* Zr4Co3Rh [Pm], (001) surface, ending in half a plane of Co over Rh: r2SCAN E_vac − E_F 4.31 eV
* (10-1) Ti3ON surface [C2/m]: r2SCAN E_vac − E_F 3.22 eV
* (100) Sn3AuCa4 surface [P4/mmm], outermost layer Ca (out of 4 Ca), subsurface 2 Sn (out of AuSn3) and 4 Ca: r2SCAN E_vac − E_F 2.90 eV
* (120) InGd3Si surface [Cmmm]: r2SCAN E_vac − E_F 3.57 eV
* (210) CrHfP surface [Pnma]: r2SCAN E_vac − E_F 4.06 eV
* MgRhGa2 [Cmcm], (111) surface: r2SCAN E_vac − E_F 4.12 eV
* Ni3Al2Si3 [P4/nmm], (203) surface, no spin: r2SCAN E_vac − E_F 4.76 eV
* (10-10) AuIr2La3Mg3 surface [P-62m], 19.6 Å thick film: r2SCAN E_vac − E_F 2.38 eV
* (100) Mn2Y2Si2C surface [C2/m], outermost layer Si, subsurface Mn: r2SCAN E_vac − E_F 4.24 eV
* (12-31) Cu19As2 surface [P-3]: r2SCAN E_vac − E_F 4.82 eV
* (211) Heusler AlVCo2 surface: r2SCAN E_vac − E_F 4.12 eV
* (12-2) W9Nb surface [P-1]: r2SCAN E_vac − E_F 4.77 eV